Calculated properties

## PdS₂U [P2₁/c, #14]
DFT-r2SCAN results
remark: the magnetic order is undecided
maximum local magnetic moment: 2.03 μ_B
saturation magnetic polarisation J_s: 0.00 T
energy by which FM order is favored over the best competing order: -1 meV per magnetic atom

## Ca₃Cu₈O₁₁ [Ama2, #40]
r2SCAN+U+rVV10 results
maximum local magnetic moment: 0.60 μ_B
saturation magnetic polarisation J_s: 0.00 T
energy by which FM order is favored over the best competing order: -50 meV per magnetic atom

## Ni₆O₉V₂ [P-1, #2]
DFT-HSE06 results
maximum local magnetic moment: 1.69 μ_B
saturation magnetic polarisation J_s: 0.00 T
energy by which FM order is favored over the best competing order: -52 meV per magnetic atom

## Li5Fe2N4 [I222]
DFT-r2SCAN results
maximum local magnetic moment: 2.91 μ_B
saturation magnetic polarisation J_s: 0.00 T

## Fe₃LaPt₂ [P6/mmm, #191]
DFT-r2SCAN results
maximum local magnetic moment: 3.08 μ_B
saturation magnetic polarisation J_s: 0.00 T
magnitude of the spin polarization at the Fermi level: 0.00 %
energy by which FM order is favored over the best competing order: -30 meV per magnetic atom

## Fe₃NaNi₄Sb₄ [P-43m, #215]
DFT-r2SCAN results
maximum local magnetic moment: 3.35 μ_B
saturation magnetic polarisation J_s: 0.70 T
magnitude of the spin polarization at the Fermi level: 21 %
energy by which FM order is favored over the best competing order: 13 meV per magnetic atom

## Dy2Fe3Ni [R-3m]
DFT-r2SCAN results
remark: 4f moments left out
maximum local magnetic moment: 2.63 μ_B
saturation magnetic polarisation J_s: 0.76 T
magnitude of the spin polarization at the Fermi level: 51 %
energy by which FM order is favored over the best competing order: 62 meV per magnetic atom

## CaFe₈In₄O₂₄V₂ [P-3m1, #164]
r2SCANh results
maximum local magnetic moment: 3.83 μ_B
saturation magnetic polarisation J_s: 0.00 T
energy by which FM order is favored over the best competing order: -209 meV per magnetic atom

## Cu₅O₄Ru [P-1, #2]
DFT-r2SCAN results
maximum local magnetic moment: 0.57 μ_B
saturation magnetic polarisation J_s: 0.00 T
magnitude of the spin polarization at the Fermi level: 40 %

## AlNiS₄Sc [Cm, #8]
r2SCAN+rVV10 results
maximum local magnetic moment: 1.41 μ_B
saturation magnetic polarisation J_s: 0.00 T
energy by which FM order is favored over the best competing order: -39 meV per magnetic atom

## Zn3Mn3GeReN8 [R3m]
DFT-r2SCAN results
remark: the magnetic order is undecided
maximum local magnetic moment: 3.51 μ_B
saturation magnetic polarisation J_s: 0.24 T
magnitude of the spin polarization at the Fermi level: 100 %
energy by which FM order is favored over the best competing order: -153 meV per magnetic atom

## Ba₂C [P2₁/c, #14]
DFT-r2SCAN results
maximum local magnetic moment: 0.61 μ_B
saturation magnetic polarisation J_s: 0.00 T
magnitude of the spin polarization at the Fermi level: 0.00 %
energy by which FM order is favored over the best competing order: -8.5 meV per magnetic atom

## Co2Au2O5 [P-1]
r2SCAN+U results
maximum local magnetic moment: 2.35 μ_B
saturation magnetic polarisation J_s: 0.00 T
magnitude of the spin polarization at the Fermi level: 0.00 %
energy by which FM order is favored over the best competing order: -12 meV per magnetic atom

## kesterite Ag₂FeS₄Sn
DFT-r2SCAN results
maximum local magnetic moment: 3.27 μ_B
saturation magnetic polarisation J_s: 0.00 T
energy by which FM order is favored over the best competing order: -12 meV per magnetic atom

## CaS₃V₂ [R-3c, #167]
DFT-r2SCAN results
maximum local magnetic moment: 2.35 μ_B
saturation magnetic polarisation J_s: 0.00 T
energy by which FM order is favored over the best competing order: -139 meV per magnetic atom

## LuMgTiH7 [P-3]
r2SCAN+rVV10 results
remark: the magnetic order is undecided
maximum local magnetic moment: 0.78 μ_B
saturation magnetic polarisation J_s: 0.07 T
magnitude of the spin polarization at the Fermi level: 1 %
energy by which FM order is favored over the best competing order: 0.0 meV per magnetic atom